Calculated properties

compound	symmetry	system	method	remark	conduction-band effective mass [m₀]
Sc3C2Br	P6_3/mmc	-	r2SCAN	-	0.59
Cs2PdI3Br	Amm2	-	r2SCAN+rVV10	-	0.78
Rb3ICl2	P-3m1	-	r2SCAN+rVV10	-	0.41
Tl3AgCr4O14	C2/c	-	r2SCAN	-	9.80
PtRuO4	I4_1md	-	r2SCAN	-	0.94
ordered Ba0.25Ca0.75Br2	R-3m	-	r2SCAN+rVV10	-	0.84
C14H13AgF6N5P	P-1	-	r2SCAN+rVV10	-	4.20
TbPaGe2O8	I-4m2	-	r2SCAN	-	35.00
Cs4Au2SbAs	Amm2	-	AK13	-	0.61
PaIBr	C2/m	-	r2SCAN+rVV10	-	6.50
C12H7NO3	P-1	-	r2SCAN+rVV10	-	5.40
Ba3Si4P6	P2_1/m	-	r2SCAN	-	0.43
Ga2SeS2	Cc	-	r2SCAN	-	0.26
SrPuCl4	C2/c	-	r2SCAN+rVV10	-	2.30
Sr2AlGeP	P2_1/m	-	r2SCAN+SOC	-	0.42
EuFeP2O7	P-1	-	r2SCAN+U	-	17.00
MgSn2O5	Cmcm	-	r2SCAN	-	0.30
chalcopyrite-type LiPN2	-	-	LDA	-	0.43
Cs3Mo2O6F3	P63/mmc	-	r2SCAN	-	28.00
Cd4SnSiO8	P2/m	-	OFR2	-	0.16
SnPtSe4	C2/m	atomically thin sheet, 3 layers	r2SCAN+rVV10	-	0.42
Sr3NiN2O	P4/mmm	+0.75% biaxial strain in the (001) plane	r2SCAN	doubtful	2.95
cobalt carbonate	Pnma	-	r2SCAN+U	-	15.00
Tl2BiPuSe4	P2/m	-	r2SCAN+rVV10	-	0.33
InGa3Al4N8	P3m1	+1.5% uniaxial strain along [0001]	HSE06	-	0.35
Li3Al2VO6	C2/m	-	r2SCAN+U	-	14.00
NaLi2AsS4	Pmn2_1	-	r2SCAN	-	1.50
BaAg(SeO3)2	C2/c	-	r2SCAN	-	8.60
ordered CuTe0.5S1.5	Cc	-	r2SCAN	-	0.69
Na2Sn(BO3)2	R-3	-	r2SCAN	-	0.52
TmHBrCl	P63mc	-	r2SCAN+rVV10	-	1.20
AgCuIn2Se4	I-42m	-	HSE06 with spin–orbit coupling	-	0.09